First-principles data

Within r2SCAN+rVV10, orthorhombic Ag2SnGeTe4 (#42) is found to have a bulk modulus of 36 GPa.

Mg2ZrAg (P4/mmm) was studied in r²SCAN, where its bulk modulus equals 69 GPa.

Within PET-MAD-S 1.6 (machine-learned potential), LiGaF4 (Cmmm) is found to have a bulk modulus of 68 GPa.

Within r²SCAN, orthorhombic Nd3Ni2Sn7 (#65) is found to have a bulk modulus of 78 GPa.

Within r2SCAN+rVV10, rhombohedral Bi2GeSe4 (#160) is found to have a bulk modulus of 35 GPa.

cubic AgCo4InSe8 (#216) was studied in r²SCAN, where its bulk modulus equals 89 GPa.

Within r2SCAN+rVV10, cubic PtSnTe (#198) is found to have a bulk modulus of 112 GPa.

Within PET-OMat-S (machine-learned potential), cubic PdSi (#221) is found to have a bulk modulus of 166 GPa.

AlPSnS (P3m1) was studied in LDA, where its bulk modulus equals 34 GPa.

orthorhombic Y6Rh5Zn (#71) was studied in r²SCAN, where its bulk modulus equals 106 GPa.

tetragonal Fe3Co4Si (#123) was studied in r²SCAN, where its bulk modulus equals 208 GPa.

tetragonal Hf2Sb (#139) was studied in PBEsol, where its bulk modulus equals 125 GPa.

orthorhombic Sc6Cu5Si (#65) was studied in r²SCAN, where its bulk modulus equals 96 GPa.

Within r2SCAN+rVV10, monoclinic Ba2HfSe4 (#11) is found to have a bulk modulus of 30 GPa.

monoclinic GeIrSe4 (#12) was studied in r2SCAN+rVV10, where its bulk modulus equals 50 GPa.

Within r²SCAN, orthorhombic Sr2Zn3O5 (#71) is found to have a bulk modulus of 124 GPa.

Within r²SCAN, orthorhombic Sr3MgZn (#63) is found to have a bulk modulus of 19 GPa.

CoSb3 skutterudite was studied in HSE06+D3, where its bulk modulus equals 108 GPa. As measured, it has a bulk modulus of 90 GPa (skutterudite, 298 K, 99% dense).

tetragonal PtNiSi (#131) was studied in HSE06, where its bulk modulus equals 205 GPa.

orthorhombic Ti2N2S (#36) was studied in PBEsol, where its bulk modulus equals 36 GPa.

Within SevenNet-l3i5 (machine-learned potential), orthorhombic LiTlCl2 (#63) is found to have a bulk modulus of 22 GPa.

Within r²SCAN, Pt3Cu2Al (Cmmm) is found to have a bulk modulus of 212 GPa.

Within r2SCAN+rVV10, Al2SbP (I-42d) is found to have a bulk modulus of 73 GPa.

tetragonal Ba3Mg (#123) was studied in r²SCAN, where its bulk modulus equals 11 GPa.

Within r²SCAN, tetragonal Sr3LaSi8 (#115) is found to have a bulk modulus of 64 GPa.

Within r²SCAN, tetragonal Ba2Ag4Zn3Al (#115) is found to have a bulk modulus of 52 GPa.

monoclinic Ba2GeBiAs (#11) was studied in r2SCAN+rVV10, where its bulk modulus equals 28 GPa.